Simulation summary

Q: What does PBE give for cubic BaO$_3$Pb (Pm$\bar{3}$m, cubic)?
A: The unit-cell volume (Z = 1) is 81.94 Å³.

Task: estimate the MS-B86bl result for As$_2$HfMg (C2/m, monoclinic).
Answer: volume of the conventional unit cell 164.6 Å³ and number of atoms in the cell 8

Q: What does r2SCAN give for Li2MgSiS4 (I-42m)?
A: The conventional cell volume (Z = 2) is 319.5 Å³.

Q: What does PET-OMAD-S (machine-learned potential) give for TlSe-type InKS$_2$?
A: The unit cell volume is 396.7 Å³, the number of atoms in the cell is 16 and the volume per atom is 24.79 Å³.

Q: What does r2SCAN give for F$_6$NbZr (Fm$\bar{3}$m, cubic)?
A: The cell volume is 595.5 Å³ and the number of formula units Z is 4.

Task: estimate the PET-MAD-S 1.6+D3(BJ) (machine-learned potential) result for BaCuLuS$_2$Te (Cmcm, orthorhombic).
Answer: cell volume V (24 atoms) 616.7 Å³

Task: estimate the PW91 result for Ga$_2$Mo (P6$_3$/mmc, hexagonal).
Answer: volume of the conventional unit cell 205.3 Å³ and number of formula units Z 4

Task: estimate the PBE result for O$_6$TeTl$_6$ (R$\bar{3}$, rhombohedral).
Answer: cell volume (hexagonal axes) 917.2 Å³ and number of formula units Z 3

Task: estimate the LDA result for AsTa (I4$_1$md, tetragonal).
Answer: unit cell volume 133.8 Å³, number of atoms in the cell 8 and volume per atom 16.72 Å³

Q: What does r2SCAN+U give for Ni17O4(AsO6)2(AsO4)4 (P2/m)?
A: The unit cell volume is 564.9 Å³ and the number of formula units Z is 1.

Q: What does MACE-MPA-0+D3(BJ) (machine-learned potential) give for ordered SnS$_{0.5}$Se$_{1.5}$ (P$\bar{3}$m1, trigonal)?
A: The unit cell volume (12 atoms) is 298.7 Å³.

Task: estimate the PBEsol result for herzenbergite (SSn) (remark: doubtful: it relaxed to a cell whose proportions differ from the given one's by over 8%).
Answer: cell volume (Z = 4) 187.9 Å³

Task: estimate the r2SCAN+D3(BJ) result for AlNaO$_4$V (I$\bar{4}$, tetragonal).
Answer: cell volume V (Z = 2) 198.2 Å³

Task: estimate the r2SCAN+rVV10 result for BaBr$_6$PbSr (P$\bar{3}$1c, trigonal).
Answer: volume of the conventional unit cell 702.5 Å³, number of atoms in the cell 18 and volume per atom 39.03 Å³

Q: What does r2SCAN give for Fe4Co3Ni (R-3m)?
A: The volume of the unit cell (hexagonal axes, 24 atoms) is 271.4 Å³.

Task: estimate the EAM (force field) result for Co$_2$Ni$_3$Pt$_5$ (C2/m, monoclinic).
Answer: unit-cell volume 254.5 Å³ and number of formula units Z 2

Q: What does PBEsol give for CdMgO$_4$Zn$_2$ (Amm2, orthorhombic)?
A: The unit cell volume is 215.4 Å³, the number of formula units Z is 2 and the volume per atom is 13.46 Å³.

Task: estimate the r2SCAN result for hexagonal Mn3Ge (P63/mmc).
Answer: volume of the conventional unit cell 109.3 Å³ and number of formula units Z 2

Q: What does PET-OMAD-S (machine-learned potential) give for MoSTe (R3m, rhombohedral)?
A: The cell volume (hexagonal axes, Z = 3) is 183.2 Å³.

Q: What does r2SCAN+U give for CuMn$_2$O$_5$ (C2/c, monoclinic)?
A: The volume of the conventional unit cell is 309.1 Å³ and the number of atoms in the cell is 32.

Task: estimate the r2SCAN result for HfW$_2$ (P6$_3$/mmc, hexagonal).
Answer: unit cell volume (12 atoms) 218.6 Å³ and volume per atom 18.22 Å³

Task: estimate the HSE06 result for Al8P5Sb3 (Amm2).
Answer: unit cell volume (32 atoms) 751.8 Å³ and volume per atom 23.49 Å³

Task: estimate the vdW-DF3-opt1 result for AlNbRu$_2$ (Fm$\bar{3}$m, cubic).
Answer: volume of the unit cell 231.5 Å³ and number of formula units Z 4

Task: estimate the r2SCAN result for KAgAl3 (I4mm).
Answer: unit cell volume (Z = 2) 224.1 Å³

Task: estimate the LDA result for GeSi$_7$ (P$\bar{4}$m2, tetragonal).
Answer: unit cell volume 161.9 Å³ and number of formula units Z 1

Task: estimate the PBEsol result for bcc Ta.
Answer: unit-cell volume 35.35 Å³ and number of atoms in the cell 2

Q: What does revPBE give for tetragonal H$_2$Mg?
A: The volume of the conventional unit cell is 63.12 Å³ and the number of formula units Z is 2.

Q: What does PBEsol give for HfPdCuSi2 (I-4m2)?
A: The cell volume (10 atoms) is 146.1 Å³.

Q: What does PET-OMat-S (machine-learned potential) give for MnCoSi (Pnma)?
A: The unit-cell volume (12 atoms) is 143.3 Å³.

Task: estimate the GFN1-xTB (tight binding) result for ordered Ga$_{0.75}$Al$_{0.25}$As (Amm2, orthorhombic).
Answer: unit cell volume (16 atoms) 374.6 Å³ and volume per atom 23.41 Å³

Task: estimate the PBE+D3(BJ) result for CaCdO$_6$Si$_2$ (C2/c, monoclinic).
Answer: cell volume V (Z = 4) 488.8 Å³ and volume per atom 12.22 Å³

Q: What does PBE+D3(BJ) give for S$_4$SnTe$_4$W$_3$ (P3m1, trigonal)?
A: The cell volume is 260.0 Å³ and the number of formula units Z is 1.